First-principles data

r2SCAN+rVV10 run on HfZrBi4 [#97] finished: unit cell volume (12 atoms) = 313.1 Å³
r2SCAN run on Ra2LaSbO6 [Fm-3m] finished: unit cell volume (40 atoms) = 667.6 Å³
PET-OMat-S (machine-learned potential) run on cuprous oxide [#224] finished: unit cell volume = 78.56 Å³, number of atoms in the cell = 6
PBEsol run on MoCo2Al [#123] finished: unit cell volume (4 atoms) = 47.43 Å³, volume per atom = 11.86 Å³
r2SCAN run on molybdenum monocarbide [#63] finished: unit cell volume (8 atoms) = 90.03 Å³
HSE06+D3(BJ) run on InSeS2 [P1] finished: unit cell volume (8 atoms) = 197.8 Å³
r2SCAN+rVV10 run on Sr(OH)2·H2O [#8] finished: unit cell volume = 139.5 Å³, number of formula units Z = 2
r2SCAN run on V6FeAl [#38] finished: unit cell volume = 210.4 Å³, number of atoms in the cell = 16